Calculated properties

According to PBEsol, K2Ag2TiS4 (space group P2) (C222 site ordering, fraction of unlike pairs = 50%) has an energy relative to the C222 order with 100% unlike pairs of 46.13 meV/atom.